First-principles data

lime (calcia), mobile electrons by r2SCAN + SOC -> largest ratio of power factor to scattering time at 300 K 11 ×10¹⁰ W/(m K² s), largest ratio of power factor to scattering time at 600 K 32 ×10¹⁰ W/(m K² s), largest ratio of power factor to scattering time at 900 K 58 ×10¹⁰ W/(m K² s)
La5MnO16Os3 (space group P-1) by r2SCAN+U -> avg. Bader charge (La) 2.20 e, avg. Bader charge (Mn) 1.57 e, avg. Bader charge (Os) 2.21 e, avg. Bader charge (O) -1.20 e
F6PbPt (space group R-3m), positive charge carriers (holes) by r2SCAN + SOC -> largest ratio of power factor to scattering time at 300 K 17 ×10¹⁰ W/(m K² s), largest ratio of power factor to scattering time at 600 K 18 ×10¹⁰ W/(m K² s), largest ratio of power factor to scattering time at 900 K 15 ×10¹⁰ W/(m K² s)
Mg4In4Ga (space group I4/mmm) by DFT-r2SCAN -> n(In 5s) per atom summed over filled states 1.4, occupied In 5s band centre relative to EF -5.28 eV, n(In 5p) per atom summed over filled states 2.5, occupied In 5p band centre relative to EF -3.39 eV, n(Ga 4s) per atom summed over filled states 1.5, occupied Ga 4s band centre relative to EF -5.33 eV